Task: estimate the PET-OMat-S (machine-learned potential) result for As5 Ga5 In1 P1 (Cm, No. 8).
Answer: unit cell volume 581.9 Å³ and number of atoms in the cell 24

Task: estimate the PET-OMat-S (machine-learned potential) result for intermetallic AuCuGaAl (Cmme, No. 67).
Answer: unit cell volume 259.4 Å³ and number of atoms in the cell 16